Simulation summary

## cubic PtIn2 (Fm-3m), Mn_Pt, 1 of 8 replaced
DFT-LDA results
remark: doubtful: it includes the strain energy of another functional's geometry
energy of substitution: 2.9 eV

## HfFeNiAl (F-43m)
r2SCAN meta-GGA results
incompressibility: 157 GPa